compound & symmetry & method & result \\
\hline
Fe$_4$Ni$_5$Pt$_3$ & Cmm2 & r²SCAN & unit-cell volume 297.1 Å³; number of formula units Z 2 \\
Cu$_2$O & Pn$\bar{3}$m & r²SCAN & unit-cell volume (6 atoms) 77.12 Å³; volume per atom 12.85 Å³ \\
Ti2CrRu & Fm-3m & GGA-PBEsol & cell volume (Z = 4) 222.7 Å³ \\
RbW3O8 & P-3m1 & r²SCAN & cell volume V (Z = 1) 217.3 Å³ \\
Ca3PtAu3 & C2/m & r²SCAN & cell volume V (28 atoms) 660.2 Å³ \\
Ba$_3$Cu$_2$Si$_4$ & P$\bar{6}$2m & r2SCAN+rVV10 & unit cell volume 224.0 Å³; number of formula units Z 1 \\
RuPdIr$_2$Ge$_4$ & Pm & GGA-PBEsol & cell volume (Z = 1) 121.7 Å³ \\
LaRu$_2$B$_2$ & Fddd & SevenNet-l3i5 (machine-learned potential) & cell volume (Z = 8) 611.8 Å³ \\
Ba2SrAg & R3m & LDA & volume of the conventional unit cell (hexagonal axes, 12 atoms) 497.1 Å³; volume per atom 41.43 Å³ \\
MnSc$_2$GaO$_6$ & P$\bar{6}$m2 & r²SCAN & unit-cell volume 110.0 Å³; number of formula units Z 1; volume per atom 11.00 Å³ \\
Li4Ca3Ge2N6 & C2/m & r²SCAN & conventional cell volume 354.9 Å³; number of atoms in the cell 30 \\
GGG (Gd$_3$Ga$_5$O$_{12}$) & - & GGA-PBE & volume of the conventional unit cell (Z = 8) 1957 Å³ \\
CrCl$_3$ & C2/m & BEEF-vdW & cell volume V (16 atoms) 393.6 Å³; volume per atom 24.60 Å³ \\
Na3Cd2IrO6 & C2/m & r²SCAN & volume of the unit cell 295.9 Å³; number of formula units Z 2 \\
YSiO & R$\bar{3}$m & LDA & cell volume (hexagonal axes) 294.3 Å³; number of formula units Z 6; volume per atom 16.35 Å³ \\
CaLaPt8B2 & P6/mmm & r²SCAN & unit cell volume 196.6 Å³; number of formula units Z 1 \\
IrPt$_2$Ni$_5$Si$_8$ & Pm & GGA-PBEsol & volume of the unit cell (16 atoms) 206.4 Å³ \\
SnO2 & Fd-3m & HSE & unit cell volume 712.5 Å³; number of atoms in the cell 48; volume per atom 14.84 Å³ \\
In$_8$Bi$_3$P$_5$ & C2 & GGA-PBEsol & volume of the conventional unit cell (Z = 2) 1001 Å³ \\
BaCaBiF & P4/nmm & r²SCAN & unit cell volume (Z = 2) 244.9 Å³ \\
K$_2$BiNbO$_6$ & Pmm2 & GGA-PBEsol & unit cell volume (Z = 1) 138.0 Å³ \\
In$_4$HfO$_8$ & C2/m & SG4 & unit-cell volume 381.1 Å³; number of formula units Z 2 \\
BaOs$_2$As$_2$ & I4/mmm & revTPSS & cell volume (Z = 2) 211.0 Å³; volume per atom 21.10 Å³ \\
NaBaFeH6 & F-43m & r²SCAN & unit cell volume (36 atoms) 446.8 Å³ \\